DFT results

sodium zirconium vanadium fluoride (NaZr2VF11) (C2/m)
functional: r²SCAN+U
elastic stiffness C46: -7.3 GPa

intermetallic BaPtCuBi2 (P2_1/m)
functional: r²SCAN+rVV10
main component V_zz of the EFG tensor at Ba: 4.57 ×10²¹ V/m²
EFG asymmetry parameter η at the Ba site: 0.06
magnitude of the Ba quadrupole coupling constant: 26.1 MHz
highest pure quadrupole resonance frequency of barium: 13.1 MHz
main component V_zz of the EFG tensor at Cu: 0.67 ×10²¹ V/m²
EFG asymmetry parameter η at the Cu site: 0.98

RbICl2 (R-3m)
functional: r²SCAN+rVV10
m_e*: 1.20 m0

VNi2Rh6 (C2/m)
functional: r²SCAN
mean atomic volume: 13.0 Å³ per atom

dysprosium cobalt silicide (DyCoSi2) (Cmcm)
functional: r²SCAN
L*: 69
colour parameter a*: 1
yellowness (b*): 0.00
CIELAB chroma: 1

IrP3O9 (P-1)
functional: r²SCAN
hole effective mass along [011]: 1.6 m0

intermetallic Mg8Au2Ga (C2/m)
functional: r²SCAN
N(E_F): 0.30 per eV per atom

Dy2OS2 (Pnma), F(S), Wyckoff site 4c, atomic coordinates 0.4, 0.25, 0.01
functional: r²SCAN with HSE06 band edges
remark: further charges may be stable
unpaired electron number in the q = +1 state: 0.00
unpaired electron number in the q = 0 state: 1

intermetallic Ca2NiPt4Ga3 (P-4m2)
functional: r²SCAN
μ_0M_s: 0.013 T
degree of spin polarisation at the Fermi energy: 0.0 %

Bi2GeSe4 (R3m)
functional: r²SCAN+D4
interlayer slip barrier per unit area: 2.57 meV/Å²
sliding barrier ΔE_slide (larger value if there are two inequivalent gaps): 2.57 meV/Å²

Hf2V4CN5 (P3m1)
functional: PET-MAD-S 1.6 (machine-learned potential)
min. optical phonon freq. at Γ (imag. as negative): 89.10 cm^-1

lanthanum hafnium nitride (LaHf3N4) (P6_3/mmc), (0001)-oriented surface
functional: r²SCAN
work function: 3.10 eV

vanadium chromium boride (VCrB) (Cmcm)
functional: r²SCAN
remark: The state that began with all its spins parallel has lost its moments, and lies 55 meV per spin above this order in r2SCAN, which is far less than parallel spins do in the model. So its spins don't follow the model, and none of these values can be relied on
Néel temperature: 1560 K
mean-field ordering temperature: 2530 K
Θ_CW: -3860 K
bandwidth of the spin-wave dispersion: 919 meV
maximum magnon velocity v_max: 250 km s⁻¹
slowest magnon speed: 130 km s⁻¹

Ta2Nb2Co4SiGe3 (I-42m)
functional: HSE06
maximum zone-centre vibrational frequency of the computational cell: 362.4 cm^-1
alloy formation enthalpy from the P-4m2 parent compounds TaNbCo2Si2 and TaNbCo2Ge2: -1.226 meV/atom

Fe2CoSn (F-43m), interstitial O
functional: r²SCAN
V(host + one O atom) − V(host): 12.7 Å³
net cell magnetic moment change ΔM for one added O atom: 1.91 μ_B

ZnAlAsS (R3m)
functional: r²SCAN
shortest Al–S bond length: 2.31 Å
shortest Al–As bond length: 2.41 Å
shortest Zn–S bond length: 2.41 Å

lithium lutetium tungsten oxide (LiLuW2O8) (P2/c), absolute temperature 300 K
functional: r²SCAN
median mean free path (MFP) of heat-conducting phonons: 10 nm
median group speed of heat-conducting phonon modes: 2.0 km s⁻¹
median τ of heat-carrying phonons: 5.3 ps

zirconium tungsten carbide (Zr2WC2) (P4/mbm)
functional: PBEsol
DOS near E_F (about ±0.2 eV): 0.242 states/eV per atom

Sn5TeS4 (Cmc2_1)
functional: r²SCAN
mass density: 5.12 g/cc
formation energy ΔE_cp relative to the most competing phases: 25 meV/atom
crystal binding energy relative to isolated atoms: 3.46 eV/atom

chromium oxide (CrO3) (Ama2), Cl(O), 4b (0.25, 0.28, 0.13)
functional: r²SCAN+rVV10 with HSE06 band edges
unpaired electron number in the q = +1 state: 0.00
unpaired electron number in the q = 0 state: 1

europium lead phosphide (EuPb2P2) (R-3m)
functional: r²SCAN+rVV10
Eu magnetic moment: 6.77 μ_B

Pnma YAlO3(100) on Fd-3m Lu2Sn2O7(110)
functional: r²SCAN+rVV10
work of interfacial separation: 1.29 J m-2
closest atomic contact across the interface: 2.03 Å
interfacial dipole: 0.421 eV

intermetallic La2AgAu3 (Imm2)
functional: r²SCAN
bulk resistivity times mean free path along the axis where the product is largest: 23.1 ×10⁻¹⁶ Ω m²

sodium barium tantalum oxide (NaBa3TaO6) (R-3c), Na(Ta), in the growth limit that most favours this defect
functional: r²SCAN with HSE06 band edges
charge-state -1 formation energy (E_F at the VB maximum): 4.41 eV
charge-state -2 formation energy (E_F at the VB maximum): 5.98 eV
charge-state -3 formation energy (E_F at the VB maximum): 7.80 eV
charge-state -4 formation energy (E_F at the VB maximum): 9.94 eV

AgCu2PS4 (I-42m), electron carriers
functional: HSE06 + spin-orbit coupling
thermopower at 600 K for a doping level of 1e+18 cm⁻³: -509 uV/K
thermopower at 600 K for a doping level of 1e+19 cm⁻³: -324 uV/K
thermopower at 600 K for a doping level of 1e+20 cm⁻³: -197 uV/K
thermopower at 600 K for a doping level of 1e+21 cm⁻³: -106 uV/K

copper chromium sulfide (Cu2CrS4) (I-42m)
functional: TASK
calculated band gap E_g: 0.38 eV

Zr5CN4 (R-3m), (0001)-oriented surface, Zr termination above C and, on the other side, N termination above Zr, N and Zr
functional: r²SCAN
averaged surface energy E_surf: 2.73 J m-2
mean direction-averaged surface stress (tensile positive): -2.2 N/m

Cs2LiY(BH4)6 (Fm-3)
functional: r²SCAN
B/G: 1.86
v_l: 3.95 km s⁻¹
shear wave velocity: 2.21 km s⁻¹
Debye velocity: 2.46 km s⁻¹
θ_D: 339 K
theoretical minimum κ_L: 1.0 W/m·K

PdTaF6 (Fm-3m), at 4 GPa
functional: SOGGA
remark: doubtful: the average over energy may be far from the value at the Fermi level itself, and can even change the other way
DOS near E_F (about ±0.2 eV): 0.886 states/eV per atom

rucklidgeite (PbBi2Te4)
functional: PET-OMat-S (machine-learned potential)
remark: doubtful: it includes the strain energy of another functional's geometry
E_f: -0.27 eV/atom
experiment: formation enthalpy -150 kJ/mol

AlAsO4 (P2/c)
functional: r²SCAN
E_f: -2.14 eV/atom
experiment: AlAsO4 (P3121): formation enthalpy -1431.1 kJ/mol (298.15 K)

Cs2SiS3 (C2/m)
functional: r²SCAN+rVV10
remark: without LO-TO splitting
highest phonon wavenumber at q = 0 (without LO–TO splitting): 587 cm^-1